When the Mg2V2O7(001)/RbHoS2(11-20) heterojunction is calculated with r2SCAN+rVV10 with HSE06 band edges (remark: 4f levels left out), the valence band discontinuity ΔE_v (positive if higher in Mg2V2O7) is -2.44 eV and the conduction band discontinuity ΔE_c (positive if higher in Mg2V2O7) is -1.37 eV. When P63mc CdSe(11-20) on P-3m1 Tm2O2S(01-11) is calculated with r2SCAN+rVV10 with HSE06 band edges (remark: 4f levels left out), the valence band discontinuity ΔE_v (positive if higher in CdSe) is 0.51 eV and the conduction band discontinuity ΔE_c (positive if higher in CdSe) is -2.17 eV. When the tetragonal ZrO2(100)/SrZrN2(10-14) heterojunction is calculated with r2SCAN+rVV10 with HSE06 band edges, the valence band discontinuity ΔE_v (positive if higher in ZrO2) is -2.34 eV and the conduction band discontinuity ΔE_c (positive if higher in ZrO2) is 2.21 eV. When the hexagonal CdSe(11-20)/Ba2HfS4(110) heterojunction is calculated with r2SCAN+rVV10 with HSE06 band edges, the valence band discontinuity ΔE_v (positive if higher in CdSe) is 1.15 eV and the conduction band discontinuity ΔE_c (positive if higher in CdSe) is 0.98 eV.